DFT results

| Formula | Space group | Case | Theory | Remark | Result |
|---|---|---|---|---|---|
| C15 HfW2 | Fd-3m | -1% uniaxial strain along [111] | PET-OMAD-S (machine-learned potential) | - | E(ε) − E(0) 1.340 meV atom⁻¹; uniaxial stress σ (positive in tension) -2.373 GPa |
| Pb3S2I2 | R-3m | - | r²SCAN+rVV10 | - | magnetization M 0.0 Bohr magnetons per atom |
| Cr2 S2 Se1 | - | 2D form, two monolayers stacked with a 180° twist, sulfur above chromium | PBE+D3(BJ) | doubtful: the reference from which the result counts may be unsound | interlayer binding energy Eb of the two sheets 0.627 J/m2 |
| NaHS (sodium hydrosulfide) | P21/m, no. 11 | under +1.8% shear between [001] and [010] | PBEsol | - | E(ε) − E(0) 0.093 meV atom⁻¹; shear component of the stress tensor 0.121 GPa |
| Cl4 Mn1 Rb1 | P21/c, no. 14 | - | r²SCAN+U+rVV10 | - | density 2.94 g cm⁻³; ΔE vs. competing phases 54 meV atom⁻¹ |
| Li2SmCuAs2 | P63mc | temperature: 300 | Boltzmann equation in PET-OMat, on a structure that the potential relaxed and DFT didn't | - | coherence (tunnelling) conductivity normalised to total κL at 300 K (BTE, MLIP force constants) 2 %; four-phonon scattering fraction for heat-carrying phonons at 300 K (BTE, MLIP) 8 %; cutoff MFP giving half of the total lattice thermal conductivity at 300 K by the BTE with a machine-learned force field 36.6 nm |
| delafossite copper indium oxide | - | - | r²SCAN+rVV10 with independent particles and HSE06's gap | - | electronic contribution to the relative permittivity at the independent-particle level 4.32; variation of the optical absorption onset with polarisation 0.34 eV; maximum theoretical power conversion efficiency (PCE) of a solar absorber layer 500 nm thick 2.4 %; linear absorption coefficient at a wavelength of 589 nm 0.00 per μm |
| Ba2 H6 Ru1 | Fm-3m, no. 225 | - | DD-r²SCANH with spin-orbit coupling | - | theoretical energy gap 4.0 eV |